| Formula | Space group | Theory | Result |
|---|---|---|---|
| Rb4CsCl5 | Immm | r²SCAN+D4 | conventional cell volume 742.9 Å³; number of formula units Z 2 |
| Ga2SnGeS6 | Fdd2 | BLYP | conventional cell volume 4446 Å³; number of formula units Z 16 |
| L12 PtCo3 | - | AM05 | conventional cell volume (4 atoms) 46.60 Å³ |
| Ni2TbGe2 | I4/mmm | r2SCAN | conventional cell volume 159.4 Å³; number of atoms in the cell 10 |
| Cu2Tl2TeO6 | C2/m | r2SCAN | conventional cell volume (22 atoms) 333.7 Å³ |
| PtZn2Ni3 | C2/m | PBE | conventional cell volume 151.1 Å³; number of formula units Z 2 |
| Al2GaTiSb4 | P-4m2 | PBE | conventional cell volume (8 atoms) 245.3 Å³ |